First-principles data

r²SCAN predicts that SiO2 (silicon(IV) oxide) (I-42d) has a mass density of 2.24 g/cc, a decomposition energy (negative if stable) of 6 meV/atom and a cohesive energy of the solid of 6.44 eV atom⁻¹. In experiments on SiO2 (hexagonal), the density is 2650 kg/m³ (298 K). In experiments on SiO2 (phase not stated), the cohesive energy is 1861.3 kJ/mol, or 6.4305 eV per atom (atomization enthalpy from thermochemical formation enthalpies).
HSE06 gives Cs2CdSe2 (Ibam) a mass density of 4.529 g/cc, a mean NN distance of 3.096 Å, a unit-cell edge length a of 7.684 Å, a lattice parameter b of 14.54 Å, a lattice constant c of 7.040 Å and an average nearest-neighbor distance at the 2-coordinate Se site of 2.701 Å.
vdW-DF3-opt2 gives Bi2GeS4 (R-3m) a mass density of 6.06 g/cc and a decomposition energy (negative if stable) of 34 meV/atom.
r²SCAN gives Sr2ZnMoO6 (P21/c) a mass density of 5.78 g/cc, a decomposition energy (negative if stable) of 2 meV/atom and a cohesive energy of the solid of 5.37 eV atom⁻¹.
r2SCAN+rVV10 gives LuPdGa (Pnma) a mass density of 10.58 g/cc, a decomposition energy (negative if stable) of -51 meV/atom, a cohesive energy of the solid of 4.95 eV atom⁻¹ and a density of states at the Fermi energy of 0.49 per eV per atom.
r2SCAN+U gives NdCrTeO6 (P-31c) a mass density of 5.94 g/cc and a decomposition energy (negative if stable) of -20 meV/atom.
r2SCAN+U gives Co2Mn4O11 (P-1) a mass density of 5.52 g/cc and a decomposition energy (negative if stable) of 42 meV/atom.
r²SCAN gives Ba5Ag (P4/mmm) a mass density of 4.01 g/cc.
r2SCAN+rVV10 gives amorphous Ta0.57Zr0.43Ox (remark: a learned potential made the glass) a ρ of 6.98 g/cc.
HSE06+D3 predicts that C6H10Cl4N4Sn (P-1) has a mass density of 1.883 g/cc, a mean NN distance of 1.286 Å, a unit-cell edge length a of 7.189 Å, a lattice constant c of 7.459 Å and an average nearest-neighbor distance at the 4-coordinate Sn site of 2.720 Å.
r2SCAN+U gives TiW2O6 (P4_2/mnm) a mass density of 8.38 g/cc and a decomposition energy (negative if stable) of 15 meV/atom.
r2SCAN+rVV10 predicts that Ga2SbAs3 (P3_1) has a mass density of 5.37 g/cc, a decomposition energy (negative if stable) of 267 meV/atom and a cohesive energy of the solid of 3.04 eV atom⁻¹.
r2SCAN+rVV10 gives Sn3Sb2Te6 (R-3m) a mass density of 6.40 g/cc, a decomposition energy (negative if stable) of 2 meV/atom and a cohesive energy of the solid of 3.03 eV atom⁻¹.
r²SCAN gives α-ThSi2-type lanthanum digermanide a mass density of 6.52 g/cc, a decomposition energy (negative if stable) of 16 meV/atom, a cohesive energy of the solid of 4.64 eV atom⁻¹ and a density of states at the Fermi energy of 0.39 per eV per atom. As measured, it has a density of 7.059 g/cm³ (α-ThSi2 type, pycnometric).
r2SCAN+U predicts that VBO4 (P3121) has a mass density of 2.94 g/cc.
r²SCAN predicts that CsW3Br3Cl4 (R3) has a mass density of 5.15 g/cc, a decomposition energy (negative if stable) of 23 meV/atom and a cohesive energy of the solid of 4.12 eV atom⁻¹.